Calculated properties

crystal	symmetry	method	remark	result	experimental value
CaLaCuSeS2	Cmcm	DFT (r2SCAN)	-	energy above hull 69 meV/atom; cohesive energy 4.90 eV/atom; density 4.46 g/cm³	-
cesium neodymium promethium telluride (Cs3NdPm2Te6)	C2/m	r2SCAN+rVV10	4f levels left out	energy above hull 0.0 meV/atom; density 5.43 g/cm³; formation energy with spin-orbit coupling -1.672 eV/atom	-
Ca2MnSbO6	P-1	r2SCAN+U	-	energy above hull 0.0 meV/atom; density 5.00 g/cm³; formation energy with spin-orbit coupling -2.539 eV/atom	-
cerium americium sulfide (CeAmS3)	Pnma	DFT (r2SCAN)	Three compounds that might be among its lowest competing phases, Ce4Am11S22 (structure by analogy, space group C2/m, with 37 atoms in its primitive cell), Ce2AmS5 (structure by analogy, space group Pna2_1, with 32 atoms in its primitive cell) and Ce3AmS6 (structure by analogy, space group P2_1/m, with 20 atoms in its primitive cell), went uncalculated, so the energy above the hull may be too low; One structure of this formula that might lie lower, CeAmS3 (structure by analogy, space group P2_1/m, with 40 atoms in its primitive cell), went uncalculated, so the energy above the hull may be too low	energy above hull 24 meV/atom	-
lithium ruthenium bromide (LiRuBr6)	C2/m	r2SCAN+rVV10	-	energy above hull 43 meV/atom; cohesive energy 2.76 eV/atom; density 4.58 g/cm³	-
lithium uranium sulfide (Li4US5)	I4/m	DFT (r2SCAN)	-	energy above hull 22 meV/atom; cohesive energy 4.14 eV/atom; density 3.88 g/cm³; formation energy with spin-orbit coupling -1.497 eV/atom	-
AcHgH2F8	P-1	DFT (r2SCAN)	-	energy above hull 89 meV/atom; cohesive energy 3.74 eV/atom; density 6.32 g/cm³; formation energy with spin-orbit coupling -2.433 eV/atom	-
Sr3CaSb2S	Immm	r2SCAN+rVV10	-	energy above hull 77 meV/atom; cohesive energy 3.92 eV/atom; density 3.98 g/cm³; formation energy with spin-orbit coupling -1.531 eV/atom	-
FeOSe	P2_1/c	DFT (r2SCAN)	-	energy above hull 460 meV/atom; cohesive energy 3.93 eV/atom; density 5.87 g/cm³	-
PbVO(PO4)	P-1	r2SCAN+U	-	energy above hull 4 meV/atom; density 5.94 g/cm³; formation energy with spin-orbit coupling -2.298 eV/atom	-
GeIBr	P3m1	r2SCAN+rVV10	-	energy above hull 10 meV/atom; cohesive energy 2.76 eV/atom; density 4.81 g/cm³; formation energy with spin-orbit coupling -0.416 eV/atom	-
C6H18Cl4P2W	P2_1/c	r2SCAN+rVV10	-	energy above hull 5 meV/atom; cohesive energy 3.91 eV/atom; density 2.22 g/cm³; formation energy with spin-orbit coupling -0.395 eV/atom	-
rubidium neptunium iodide (Rb2NpI6)	R-3	r2SCAN+rVV10	-	energy above hull 9 meV/atom; cohesive energy 3.13 eV/atom; density 4.86 g/cm³; formation energy with spin-orbit coupling -1.421 eV/atom	-
C18H20	P-1	r2SCAN+rVV10	-	energy above hull 107 meV/atom; cohesive energy 4.94 eV/atom; density 1.22 g/cm³	-
potassium gold oxide (K8Au6O)	R-3	DFT (r2SCAN)	-	energy above hull 48 meV/atom; cohesive energy 2.47 eV/atom; density 5.01 g/cm³; formation energy with spin-orbit coupling -0.411 eV/atom	-
sodium uranium tin sulfide (NaUSn2S6)	R3	r2SCAN+rVV10	-	energy above hull 121 meV/atom; cohesive energy 4.20 eV/atom; density 4.61 g/cm³; formation energy with spin-orbit coupling -0.950 eV/atom	-
LaAgGeTe3	P2_1/m	r2SCAN+rVV10	-	energy above hull 63 meV/atom; cohesive energy 3.95 eV/atom; density 6.63 g/cm³; formation energy with spin-orbit coupling -0.783 eV/atom	-
LaAs2	Cc	DFT (r2SCAN)	-	energy above hull 0.0 meV/atom; cohesive energy 4.46 eV/atom; density 6.25 g/cm³	LaAs2 (high-temperature LaAs2 type (above 750 C), C2/c): density 6.389 g/cm³ (B2/b setting, gamma = 135.16 deg, X-ray diffraction)
BiZrO4	P-1	DFT (r2SCAN)	-	energy above hull 44 meV/atom; cohesive energy 5.60 eV/atom; density 7.60 g/cm³; formation energy with spin-orbit coupling -2.294 eV/atom	-
KNa2PuI6	R3	r2SCAN+U	-	energy above hull 19 meV/atom; density 4.23 g/cm³	-
K2CrP2S7	C2/m	r2SCAN+rVV10	-	energy above hull 0.0 meV/atom; cohesive energy 3.75 eV/atom; density 2.38 g/cm³	-
C4H8AgNO3S2	P2_1/c	r2SCAN+rVV10	-	energy above hull 391 meV/atom; cohesive energy 4.00 eV/atom; density 2.33 g/cm³	-
cesium scandium neptunium selenide (Cs3Sc2NpSe6)	C2/m	r2SCAN+rVV10	-	energy above hull 14 meV/atom; cohesive energy 4.49 eV/atom; density 5.45 g/cm³; formation energy with spin-orbit coupling -1.815 eV/atom	-
manganese indium chromium oxide (MnIn2CrO6)	P1	r2SCAN+U	-	energy above hull 63 meV/atom; density 6.41 g/cm³	-